{"formula": "CoRuF₅", "sg": "C2/c", "xc": "r²SCAN+U", "CBM effective mass [mₑ]": 31.00}
{"formula": "Ba₂MnIrO₆", "sg": "Fm3̄m", "xc": "r²SCAN+U", "remark": "may be too low, without LO-TO splitting", "ω_max [cm^-1]": 693}
{"formula": "Fe₄Co₅", "sg": "I4/mmm", "xc": "r²SCAN", "unscreened Drude plasma frequency ħω_p [eV]": 6.94, "smallest eigenvalue of the unscreened plasma frequency tensor [eV]": 6.83, "solar absorptivity of the opaque material [%]": 35, "VLT (10 nm film) [%]": 27, "average interband dielectric loss factor ε″ over the 800–2500 nm band": 19}
{"formula": "Mn", "sg": "Im3̄m", "xc": "r²SCAN", "d(log moment)/d(log volume)": 0.57, "hydrostatic bulk modulus [GPa]": 79.6, "lab value": "Mn (I-43m): bulk modulus = 118 GPa (293 K)"}
{"formula": "K2Cu3CdF12", "sg": "R-3m", "xc": "r²SCAN", "charge-current spin polarization Pj [%]": -62}
{"formula": "diamond-cubic Ge", "sg": "Fd3̄m", "case": "diffusion of interstitial Zr, q=+2, unpaired electrons: 2", "xc": "r²SCAN", "Em (3D) [eV]": 1.58}
{"formula": "Na₄Pd₃IrO₈", "sg": "C2/m", "xc": "r²SCAN", "palladium 4d occupation number per atom": 8.4, "Pd 4d-band center vs. EF (occupied states) [eV]": -3.39, "iridium 5d occupation number per atom": 6.7, "Ir 5d-band center vs. EF (occupied states) [eV]": -3.73, "oxygen 2p occupation number per atom": 5.0, "O 2p-band center vs. EF (occupied states) [eV]": -4.38}
{"formula": "Mg₄Cu₃Ag", "sg": "P4/mmm", "xc": "r²SCAN", "unscreened Drude plasma frequency ħω_p [eV]": 8.43, "smallest eigenvalue of the unscreened plasma frequency tensor [eV]": 8.35, "first (lowest) plasmon energy [eV]": 11.24, "plasmonic figure of merit −ε′/ε″ at 633 nm": 0.78, "solar absorptivity of the opaque material [%]": 18, "VLT (10 nm film) [%]": 21}
{"formula": "V₂O₃F", "sg": "Amm2", "xc": "r²SCAN+U", "density-of-states mass of conduction electrons [mₑ]": 4.9, "electron effective density of states (Nc) at 300 K [cm^-3]": 2.7e+20, "CB1–CB2 separation within the CBM spin channel [eV]": 0.02, "separation between the spin-up and spin-down conduction band minima [eV]": 1.24, "hole effective mass mh* [mₑ]": 2.7, "valence band DOS mass [mₑ]": 1.7}
{"formula": "ordered Al₀.₂₅In₀.₇₅P", "sg": "P4̄3m", "case": "ε_[111] = -3%, uniaxial", "xc": "r²SCAN", "min. optical phonon freq. at Γ (imag. as negative) [cm^-1]": 68.33, "average high-frequency dielectric constant": 8.886, "directionally averaged long-wavelength refractive index": 2.981}
{"formula": "BaIn₆Sn₂", "sg": "P4/mmm", "xc": "r²SCAN", "Ba-site Vzz [×10²¹ V/m²]": 5.63, "quadrupole asymmetry parameter for barium": 0.00, "absolute value of the nuclear quadrupole coupling constant of barium [MHz]": 32.1, "highest nuclear quadrupole resonance frequency of barium [MHz]": 16.1, "Sn-site Vzz [×10²¹ V/m²]": 11.7, "quadrupole asymmetry parameter for tin": 0.00}
{"formula": "ordered SiSe₀.₅S₁.₅", "sg": "Cm", "case": "Hᵢ, defect formation energy minimized over growth conditions", "xc": "r²SCAN+rVV10 with HSE06 band edges", "charge-state +1 formation energy (EF at the VB maximum) [eV]": 0.26, "charge-state 0 formation energy (EF at the VB maximum) [eV]": 2.70, "charge-state -1 formation energy (EF at the VB maximum) [eV]": 4.23}
{"formula": "MnTiSe₄", "sg": "P2/m", "xc": "r²SCAN+U+rVV10", "shear elastic modulus [GPa]": 17, "modulus of elasticity in tension [GPa]": 44}
{"formula": "NbP₂S₆", "sg": "P1", "case": "for T = 300 K", "xc": "r²SCAN+rVV10", "κL along a [W/m-K]": 5.2, "lattice thermal conductivity along [010] [W/m-K]": 5.2, "κL along c [W/m-K]": 2.2}
{"formula": "LuNi₂B₂C", "sg": "I4/mmm", "xc": "r²SCAN", "product of resistivity and electron mean free path along the least favourable axis [×10⁻¹⁶ Ω m²]": 10.2}
{"formula": "amorphous Mg-Si-O-N (cation ratio Mg:Si = 50:50, N/(N+O) = 0.07)", "xc": "a learned potential", "ρ [g cm⁻³]": 2.685, "total atomic number density [atoms/nm³]": 80.537, "⟨CN_cation⟩": 4.384}
{"formula": "BaIn₂Te₄", "sg": "Cccm", "xc": "r²SCAN+rVV10", "mean force-constant self-term for Ba [N/m]": 50, "mean force-constant self-term for In [N/m]": 114, "mean force-constant self-term for Te [N/m]": 84}
{"formula": "amorphous gallium-oxygen (40 at.% Ga and 60 at.% O)", "case": "I_{O}, averaged over sites, EF = E_VBM, μ referenced to solid I2 and molecular O₂", "xc": "r²SCAN", "remark": "the same calculation in HSE06 failed its lab check; a learned potential made the glass", "defect formation enthalpy in charge state +1 [eV]": 3.15, "defect formation enthalpy in charge state -1 [eV]": 9.02}
{"formula": "Ba₈As₅F", "sg": "I4̄", "case": "n-type conduction", "xc": "HSE06 + SOC", "maximum power factor per unit relaxation time (PF/τ) at 300 K [×10¹⁰ W/(m K² s)]": 3.1, "maximum power factor per unit relaxation time (PF/τ) at 600 K [×10¹⁰ W/(m K² s)]": 8.3, "maximum power factor per unit relaxation time (PF/τ) at 900 K [×10¹⁰ W/(m K² s)]": 15}
{"formula": "Ca₃AsBr₃", "sg": "Pm3̄m", "xc": "r²SCAN", "V/N [Å³ per atom]": 29.7}
{"formula": "In₂Ga₄AlSb₇", "sg": "R3m", "case": "(112̄0) in-plane biaxial strain of +3%", "xc": "r²SCAN", "out-of-plane strain normal to (112̄0) [%]": -1.532}
{"formula": "CaMg₂PBi(112̄0)", "sg": "P3m1", "case": "8.9 Å thin film", "xc": "PBEsol", "surface ionization potential [eV]": 4.25}
{"formula": "Ni₃Si(210)", "sg": "Pm3̄n", "case": "spin polarization neglected", "xc": "r²SCAN", "surface energy [J/m2]": 1.64}
{"formula": "C15 ScIr2", "sg": "Fd-3m", "xc": "r²SCAN", "Fermi-level density of states g(EF) in the presence of SOC [per eV per atom]": 0.70, "atomisation energy per atom including spin-orbit effects [eV atom⁻¹]": 6.42}